Q: What does r²SCAN+rVV10 with independent particles and HSE06's gap, where absorption reaches 1 per μm give for GeS (space group C2/m) (remark: by direct transitions alone, 0.65 eV above the indirect gap)?
A: The optical absorption edge taken at α = 1 μm⁻¹ is 2.12 eV.

Q: What does r²SCAN with independent particles and HSE06's gap, where absorption reaches 1 per μm give for MgTe2O5 (space group Pbcn) (remark: 0.49 eV above the gap)?
A: The optical absorption edge taken at α = 1 μm⁻¹ is 3.86 eV.